Computed values

formula, symmetry, system, theory, remark, result
Zr2Mn2In, No. 65, -, r2SCAN, -, average Bader volume of Zr 17.8 Å3; average Bader volume of Mn 18.3 Å3; average Bader volume of In 26.1 Å3
TiS3(001) covered by Cd(10-10), -, -, r²SCAN+rVV10, this method failed a lab check: work of separation, work of separation W_sep 0.52 J/m2
Ga2Al7, No. 123, (001)-oriented surface, r2SCAN, -, work function φ 4.41 eV
MgC2, No. 136, -, LDA, -, volume per atom 12.2 Å^3/atom
Ca2CoIrN2, No. 47, -, r2SCAN, -, theoretical energy band gap 0.00 eV
Sc6Ge2PS3, No. 12, -, r2SCAN, -, 3d-projected electron count per Sc site in the occupied bands 1.8; centre of gravity of the occupied Sc 3d states with respect to the Fermi energy -2.95 eV; 4s-projected electron count per Ge site in the occupied bands 1.4; centre of gravity of the occupied Ge 4s states with respect to the Fermi energy -8.53 eV; 4p-projected electron count per Ge site in the occupied bands 3.3; centre of gravity of the occupied Ge 4p states with respect to the Fermi energy -1.99 eV
Rh3CuTi4, No. 123, -, MACE-MPA-0 (machine-learned potential), -, lowest zone-center optical phonon frequency (negative if imaginary) 66.39 cm⁻¹
Cs3NaRe6(CN)6S8, No. 53, -, r2SCAN, -, zz component of the Na electric-field-gradient tensor in its principal axis system 1.93 ×10²¹ V/m²; EFG asymmetry (Na) 0.16; size of the Na NMR quadrupolar coupling CQ 4.85 MHz; highest Na NQR frequency 2.44 MHz